Computed values

Task: estimate the r2SCAN meta-GGA result for GaHfLa in P4/nmm.
Answer: magnetic ordering temperature in the mean-field approximation 209 K, bandwidth of the spin-wave dispersion 333 meV and maximum magnon propagation speed 20 km/s

Task: estimate the r2SCAN meta-GGA result for NaInW2O8 in P2/c (at 300 K).
Answer: third-order force as a percentage of the second-order force for classical thermal displacements 13, percentage share of four-phonon interactions in the scattering of heat-conducting phonons 4 and tunnelling contribution as a percentage of thermal conductivity 11

Task: estimate the derived from HSE06, and from the study of a defect (r²SCAN, against HSE06's band edges) result for Ge incorporated on the As sublattice (GeAs) in Ta2Cs3As4O12Cl in C2/m.
Answer: ΔE between dopant acceptor level E_A and nearest band edge 1.93 eV

Q: What does r²SCAN+rVV10 give for Ir2KSb2 in P4/nmm?
A: The theoretical VBM–CBM gap is 0.00 eV.